With r2SCAN, we obtain for Ca<sub>2</sub>LaNi<sub>2</sub>Pt<sub>7</sub> (R-3m, no. 166) an electron occupation of the 5d subshell per lanthanum atom of 2.2, an occupied La 5d band centre relative to E<sub>F</sub> of -3.36 eV, an electron occupation of the 4f subshell per lanthanum atom of 0.2, an occupied La 4f band centre relative to E<sub>F</sub> of -2.22 eV, an electron occupation of the 3d subshell per nickel atom of 8.8 and an occupied Ni 3d band centre relative to E<sub>F</sub> of -1.70 eV.
Calculations on Nb3Fe5B2 (P4/mbm) with r2SCAN yield an electron occupation of the 4d subshell per niobium atom of 4.2, an occupied Nb 4d band centre relative to E<sub>F</sub> of -2.88 eV, an electron occupation of the 3d subshell per iron atom of 6.8, an occupied Fe 3d band centre relative to E<sub>F</sub> of -2.24 eV, an electron occupation of the 2p subshell per boron atom of 2.7 and an occupied B 2p band centre relative to E<sub>F</sub> of -4.21 eV.
Calculations on Pt<sub>3</sub>BiSbSe<sub>2</sub> (C2/m, no. 12) with r2SCAN yield an electron occupation of the 5s subshell per antimony atom of 1.8, an occupied Sb 5s band centre relative to E<sub>F</sub> of -9.81 eV, an electron occupation of the 5p subshell per antimony atom of 3.0, an occupied Sb 5p band centre relative to E<sub>F</sub> of -4.41 eV, an electron occupation of the 4p subshell per selenium atom of 4.4 and an occupied Se 4p band centre relative to E<sub>F</sub> of -4.07 eV.
Calculations on C-type La<sub>2</sub>O<sub>3</sub> with r2SCAN yield an electron occupation of the 5d subshell per lanthanum atom of 1.2, an occupied La 5d band center relative to the valence band maximum of -1.58 eV, an electron occupation of the 4f subshell per lanthanum atom of 0.2, an occupied La 4f band center relative to the valence band maximum of -0.75 eV, an electron occupation of the 2p subshell per oxygen atom of 4.8 and an occupied O 2p band center relative to the valence band maximum of -1.10 eV.
Calculations on Sc<sub>4</sub>TiAl<sub>5</sub> (P4/mmm, no. 123) with r2SCAN yield an electron occupation of the 3d subshell per scandium atom of 2.0, an occupied Sc 3d band centre relative to E<sub>F</sub> of -1.94 eV, an electron occupation of the 3d subshell per titanium atom of 3.0, an occupied Ti 3d band centre relative to E<sub>F</sub> of -1.63 eV, an electron occupation of the 3p subshell per aluminum atom of 2.4 and an occupied Al 3p band centre relative to E<sub>F</sub> of -2.86 eV.
With r2SCAN, we obtain for ScNiRhIn (F-43m, no. 216) an electron occupation of the 5s subshell per indium atom of 1.2, an occupied In 5s band centre relative to E<sub>F</sub> of -6.69 eV, an electron occupation of the 5p subshell per indium atom of 2.5 and an occupied In 5p band centre relative to E<sub>F</sub> of -3.26 eV.
With r2SCAN+rVV10, we obtain for Sr<sub>3</sub>Rh<sub>2</sub>Sb<sub>3</sub> (Cmcm, no. 63) an electron occupation of the 4d subshell per rhodium atom of 8.6, an occupied Rh 4d band centre relative to E<sub>F</sub> of -2.13 eV, an electron occupation of the 5s subshell per antimony atom of 1.7, an occupied Sb 5s band centre relative to E<sub>F</sub> of -9.51 eV, an electron occupation of the 5p subshell per antimony atom of 4.0 and an occupied Sb 5p band centre relative to E<sub>F</sub> of -2.80 eV.
With r2SCAN, we obtain for ThFeAsN (P4/nmm, no. 129) an electron occupation of the 4s subshell per arsenic atom of 1.6, an occupied As 4s band center relative to the valence band maximum of -11.41 eV, an electron occupation of the 4p subshell per arsenic atom of 4.0, an occupied As 4p band center relative to the valence band maximum of -3.37 eV, an electron occupation of the 2p subshell per nitrogen atom of 3.8 and an occupied N 2p band center relative to the valence band maximum of -2.73 eV.
With r2SCAN, we obtain for WMoO<sub>6</sub> (Amm2, no. 38) an electron occupation of the 5d subshell per tungsten atom of 3.0, an occupied W 5d band center relative to the valence band maximum of -4.38 eV, an electron occupation of the 4d subshell per molybdenum atom of 3.3, an occupied Mo 4d band center relative to the valence band maximum of -4.53 eV, an electron occupation of the 2p subshell per oxygen atom of 4.7 and an occupied O 2p band center relative to the valence band maximum of -2.78 eV.
Calculations on Cs<sub>2</sub>SrPu<sub>3</sub>O<sub>12</sub> (P-1, no. 2) with r2SCAN+U yield an electron occupation of the 2p subshell per oxygen atom of 4.5 and an occupied O 2p band center relative to the valence band maximum of -2.41 eV.
With r2SCAN, we obtain for V<sub>12</sub>PdSn<sub>3</sub> (Pmmm, no. 47) an electron occupation of the 3d subshell per vanadium atom of 4.0, an occupied V 3d band centre relative to E<sub>F</sub> of -1.50 eV, an electron occupation of the 4d subshell per palladium atom of 9.1, an occupied Pd 4d band centre relative to E<sub>F</sub> of -4.12 eV, an electron occupation of the 5s subshell per tin atom of 1.3 and an occupied Sn 5s band centre relative to E<sub>F</sub> of -8.63 eV.
With r2SCAN, we obtain for NaCuHfS<sub>3</sub> (Cmcm, no. 63) an electron occupation of the 3d subshell per copper atom of 9.6, an occupied Cu 3d band center relative to the valence band maximum of -2.55 eV, an electron occupation of the 5d subshell per hafnium atom of 2.7, an electron occupation of the 3p subshell per sulfur atom of 4.8 and an occupied S 3p band center relative to the valence band maximum of -3.50 eV.